First-principles data

With optB88-vdW, we obtain for delta-tungsten mononitride (under uniaxial strain of +3% in the [0001] direction) a calculated Eg of 0.0 eV.

In experiments on GaP0.5As0.5 (alloy, F-43m), the band gap is 2.05 eV. Calculations on CuPt-ordered Ga2AsP (R3m) with GW (G₀W₀@r2SCAN) yield a calculated Eg of 2.0 eV.